Simulation summary

Q: What does anisotropic Eliashberg theory in PBEsol give for tetragonal SrIr2SiP [I4mm]?
A: The anisotropic Eliashberg T_c is 0.0 K.

Q: What does r2SCAN+U give for rhombohedral Na2Co3I8 [R-3m]?
A: The volumetric mass density is 4.61 g cm⁻³ and the decomposition energy ΔE_d (compound minus competing phases) is 48 meV atom⁻¹.